Calculated properties

Sr2Y2Cu2O7 (Ima2) | r2SCAN+U | mean Bader effective charge QB of Sr: 1.59 e | mean Bader effective charge QB of Y: 2.17 e | mean Bader effective charge QB of Cu: 1.10 e | mean Bader effective charge QB of O: -1.39 e
Mn₃Cr₅O₁₆ (Cm) | r2SCAN+U | mean Bader effective charge QB of Mn: 1.99 e | mean Bader effective charge QB of Cr: 2.05 e | mean Bader effective charge QB of O: -1.02 e
BaY₂In₂ (P4/mbm) | r2SCAN | mean Bader effective charge QB of Ba: 1.00 e | mean Bader effective charge QB of Y: 1.30 e | mean Bader effective charge QB of In: -1.80 e
ZrTiAl (Cmcm) | r2SCAN | mean Bader effective charge QB of Zr: 0.60 e | mean Bader effective charge QB of Ti: 0.60 e | mean Bader effective charge QB of Al: -1.19 e
PdPtIn (P2₁/m) | r2SCAN | mean Bader effective charge QB of Pd: -0.24 e | mean Bader effective charge QB of Pt: -0.64 e | mean Bader effective charge QB of In: 0.88 e
Li2Ti2(PO4)3 (Pbcn) | r2SCAN+U | mean Bader effective charge QB of Li: 0.91 e | mean Bader effective charge QB of Ti: 2.35 e | mean Bader effective charge QB of P: 3.91 e | mean Bader effective charge QB of O: -1.52 e
C₃H₁₀I₃NO₃Pb (C2) | r2SCAN+rVV10 | mean Bader effective charge QB of N: -1.14 e | mean Bader effective charge QB of H: 0.36 e | mean Bader effective charge QB of Pb: 1.02 e | mean Bader effective charge QB of C: 0.67 e | mean Bader effective charge QB of O: -1.24 e | mean Bader effective charge QB of I: -0.58 e
ScPd (Cmcm) | r2SCAN | mean Bader effective charge QB of Sc: 1.58 e | mean Bader effective charge QB of Pd: -1.58 e